Calculated properties

compound, theory, result
tetragonal Mn₂Au(001) on tetragonal NbAs(001), r2SCAN+rVV10, shortest distance across the interface 2.61 Å
tetragonal MoSi₂(001) on tetragonal InGaSb₂(001) [zincblende (100)], r2SCAN+rVV10, shortest distance across the interface 2.58 Å; interfacial dipole shift 0.18 eV
P42/mnm TaO2(100) on Cm ScAl3N4(010) [wurtzite (11-20)], r2SCAN+rVV10, shortest distance across the interface 1.76 Å
hexagonal MoN(112̄0) on orthorhombic Ag₂SO₄(001), r2SCAN+rVV10, shortest distance across the interface 2.16 Å; interfacial dipole shift -0.63 eV